Simulation summary

Formula, Space group, Case, Theory, Remark, Result
Cd7(HPO4)2(PO4)2(SeO3)2, P21/c, -, r²SCAN, -, Bader partial charge averaged over Cd sites 1.42 e; Bader partial charge averaged over H sites 0.67 e; Bader partial charge averaged over P sites 3.87 e; Bader partial charge averaged over Se sites 2.09 e; Bader partial charge averaged over O sites -1.41 e
amorphous Sb35Ag7Se58, -, -, r2SCAN+rVV10, a learned potential made the glass; this method failed its lab check; its conductivities tend to be low, κ_AF at 100 K 0.165 W/m-K; κ_AF at 150 K 0.177 W/m-K; κ_AF at 200 K 0.181 W/m-K; κ_AF at 250 K 0.184 W/m-K; κ_AF at 400 K 0.186 W/m-K; κ_AF at 500 K 0.187 W/m-K
tetragonal Ta2FeNiSn2, I-42d, -, r²SCAN, -, 11 component of the elastic stiffness tensor in Voigt notation 318 GPa; 12 component of the elastic stiffness tensor in Voigt notation 100 GPa; 13 component of the elastic stiffness tensor in Voigt notation 101 GPa; 33 component of the elastic stiffness tensor in Voigt notation 321 GPa; 44 component of the elastic stiffness tensor in Voigt notation 82.1 GPa; 66 component of the elastic stiffness tensor in Voigt notation 80.1 GPa
amorphous La40O60, -, "vacant O site (VO), site-averaged, E_F at the VBM, chemical potential referenced to molecular O2", r²SCAN, the same calculation in HSE06 failed its lab check; a learned potential made the glass, E_f (q = +2) -0.05 eV; E_f (q = +1) 2.75 eV; E_f (q = 0) 6.07 eV; E_f (q = -2) 13.24 eV